Computed values

According to r2SCAN+rVV10, KYMgSe3 (space group Cmcm, no. 63) has a ΔE_f of -1.8 eV/atom.
At the r2SCAN+rVV10 level, CoRu2S6 (space group Pnnm, no. 58) shows a ΔE_f of -0.6 eV/atom.
At the r2SCAN level, Nb (space group Fd-3m, no. 227) shows a ΔE_f of 0.2 eV/atom.
At the r2SCAN level, K3Nb(O2)4 (space group I-42m, no. 121) shows a ΔE_f of -1.5 eV/atom.
According to r2SCAN, AgCuInGaTe4 (space group I-4, no. 82) has a ΔE_f of -0.4 eV/atom.
According to r2SCAN+rVV10, Na2Pb3PaSe6 (space group C2/m) has a ΔE_f of -1.1 eV/atom.
At the r2SCAN level, Cu4GeP10 (space group R3m, no. 160) shows a ΔE_f of -0.1 eV/atom.
At the r2SCAN level, KNaTe (space group P-62m) shows a ΔE_f of -1.2 eV/atom.